First-principles data

Task: estimate the r²SCAN+U result for K₃V(PO₄)₂ [P3̄m1].
Answer: electrons per atom (filled shells, O 2p) 5.1 and band centre from the valence band top (filled shells, O 2p) -3.80 eV

Q: What does r2SCAN meta-GGA give for Sc5Ir2Sn4 [Pbam]?
A: The electrons per atom (filled shells, Sc 3d) is 1.9, the band centre from the Fermi level (filled shells, Sc 3d) is -2.28 eV, the electrons per atom (filled shells, Ir 5d) is 8.1, the band centre from the Fermi level (filled shells, Ir 5d) is -2.98 eV, the electrons per atom (filled shells, Sn 5s) is 1.4 and the band centre from the Fermi level (filled shells, Sn 5s) is -8.00 eV.

Task: estimate the r²SCAN+rVV10 result for LaO [I4̄3m].
Answer: electrons per atom (filled shells, La 5d) 1.4, band centre from the Fermi level (filled shells, La 5d) -3.68 eV, electrons per atom (filled shells, La 4f) 0.2, band centre from the Fermi level (filled shells, La 4f) -3.90 eV, electrons per atom (filled shells, O 2p) 4.7 and band centre from the Fermi level (filled shells, O 2p) -5.07 eV

Q: What does r²SCAN+rVV10 give for Tl3CmS3 [P21/m]?
A: The electrons per atom (filled shells, Tl 6s) is 1.8, the band centre from the valence band top (filled shells, Tl 6s) is -4.41 eV, the electrons per atom (filled shells, Tl 6p) is 1.0, the electrons per atom (filled shells, Cm 6d) is 1.9, the electrons per atom (filled shells, Cm 5f) is 7.1 and the band centre from the valence band top (filled shells, Cm 5f) is -2.34 eV.

Task: estimate the r2SCAN meta-GGA result for InGa5Sn4 [P4/mmm].
Answer: electrons per atom (filled shells, In 5s) 1.2, band centre from the Fermi level (filled shells, In 5s) -4.51 eV, electrons per atom (filled shells, In 5p) 1.6, band centre from the Fermi level (filled shells, In 5p) -4.14 eV, electrons per atom (filled shells, Ga 4s) 1.4 and band centre from the Fermi level (filled shells, Ga 4s) -5.04 eV

Task: estimate the r2SCAN meta-GGA result for Ag₃Au₆Ge [P2₁/m].
Answer: electrons per atom (filled shells, Ag 4d) 9.9, band centre from the Fermi level (filled shells, Ag 4d) -4.60 eV, electrons per atom (filled shells, Au 5d) 9.8, band centre from the Fermi level (filled shells, Au 5d) -4.36 eV, electrons per atom (filled shells, Ge 4s) 1.8 and band centre from the Fermi level (filled shells, Ge 4s) -8.00 eV

Q: What does r²SCAN+rVV10 give for TlAgZrTeSeS [P2₁/m]?
A: The electrons per atom (filled shells, S 3p) is 4.6 and the band centre from the Fermi level (filled shells, S 3p) is -4.06 eV.

Q: What does r2SCAN meta-GGA give for LaVFe₁₁ [Imm2]?
A: The electrons per atom (filled shells, Fe 3d) is 6.7 and the band centre from the Fermi level (filled shells, Fe 3d) is -2.52 eV.